Simulation summary

formula	space group	case	theory	result
GaTeF	Pm	O on F's site, site 1a at 0.7 0 0.79	r²SCAN+rVV10 with HSE06 band edges	(1-/1+) transition level above the valence band 1.71 eV; (1-/1+) transition level below the conduction band 1.17 eV
Ga7AlO12	P-1	Si on Ga's site, site 2i at 0.09 0.09 0.7	DFT-HSE06	(0/1+) donor level above the valence band 4.34 eV; (0/1+) donor level below the conduction band 0.04 eV